Within r2SCAN+rVV10, Im-3m Cr(110) on Ia-3 In2O3(110) is found to have a shortest interatomic distance across the interface of 1.87 angstrom and an interface dipole potential step ΔV of 0.71 eV.
Sr2In (Pnma) was studied in r2SCAN, where its electric field gradient (EFG) Vzz at indium nuclei equals 12.2 ×10²¹ V/m², its (Vxx − Vyy)/Vzz at the In site equals 0.48, its magnitude of the In quadrupole coupling constant equals 227 MHz and its In NQR frequency ν_NQR (highest line) equals 37.2 MHz.
the In0.375Ga0.625As0.9375Sb0.0625/AlAs1−xSbx (x = 0.3125) interface on a (110) In0.375Al0.625As substrate was studied in HSE06 + spin-orbit coupling, where its band offset CBM(AlAs0.6875Sb0.3125) − CBM(In0.375Ga0.625As0.9375Sb0.0625) equals 0.700 eV, its band offset VBM(In0.375Ga0.625As0.9375Sb0.0625) − VBM(AlAs0.6875Sb0.3125) equals 0.256 eV, its calculated band gap of In0.375Ga0.625As0.9375Sb0.0625 equals 0.647 eV and its calculated band gap of AlAs0.6875Sb0.3125 equals 1.60 eV.
Within r2SCAN+U, KNiCl3 (potassium trichloronickelate(II)) (P6_3cm) is found to have an average K Bader charge of 0.89 e, an average Ni Bader charge of 1.16 e and an average Cl Bader charge of -0.69 e.
Within r2SCAN+rVV10, La3CrSe6 (Pnnm) is found to have a net magnetic moment μ of 0.30 μB/atom.
Within r2SCAN+rVV10, Cu2GeS3(010) on an InSb(110) substrate is found to have a W_sep of 0.543 J m-2, a shortest interatomic distance across the interface of 2.51 angstrom and an interface dipole potential step ΔV of 0.671 eV.
AgAl2Te4 (P-42m) was studied in HSE06, where its density of electronic states g(E) within roughly 0.4 eV on either side of the Fermi level equals 0.370 states/eV per atom.
Nb5S2 (I4/mmm) was studied in r2SCAN+D4, where its B0 equals 102 GPa.
Li3Tl (Fm-3m) was studied in r2SCAN, where its optical absorption per unit volume of a small spherical particle in water between 400 and 700 nm equals 36 μm²/μm³ and its optical absorption per unit volume of a small spherical particle in water between 700 and 1350 nm equals 1.9 μm²/μm³.
Within r2SCAN, Ca2Zr7O16 (R-3) (remark: without LO-TO splitting) is found to have a highest optical phonon frequency at Γ of 785 cm⁻¹.
Within r2SCAN+rVV10 shifted to the HSE06 gap, La2OSe2 (Pnma) is found to have a long-wavelength limit of the optical refractive index n∞ of 2.47, an electronic contribution to the dielectric constant of 6.09, a n at 589 nm of 2.63, a Δn(λ → ∞) of 0.147, a Δn at 589 nm of 0.197 and a lowest photon energy with direct absorption coefficient α_dir ≥ 1 μm⁻¹ of 3.04 eV.
ZrVBi (I4/mmm) (on the lattice of ZrVSb) was studied in r2SCAN, where its average nearest-neighbor distance ⟨dNN⟩ equals 2.816 angstrom and its average Bi-site bond length (9 nearest neighbors) equals 2.846 angstrom.
Within r2SCAN+U+rVV10, Tl4VBr7 (C2/m) is found to have an avg. spin mag. moment per V (own + induced) of 2 μ_B.
Within r2SCAN, the (100) surface of Mn2Fe21B6 (Fm-3m) (terminated by a half layer of Mn over B) is found to have a WF of 4.19 eV.
Within PBEsol, Zr2TiC2 (C2/m) is found to have a density of electronic states g(E) within roughly 0.2 eV on either side of the Fermi level of 0.423 states/eV per atom, a GH of 119.5 GPa, a VRH Young's modulus of 292.6 GPa, a νH of 0.224, a polycrystalline longitudinal sound velocity of 7.513 km/s and a speed of sound (shear waves, polycrystal) of 4.479 km/s.
Ba2AgTeO6 (I4/m) was studied in r2SCAN and HSE06, where its ν of the strongest IR band equals 329 cm⁻¹, its integrated IR intensity (strongest peak) equals 3012 km/mol, its total IR intensity equals 8671 km/mol and its max. polar LO freq. equals 683 cm⁻¹.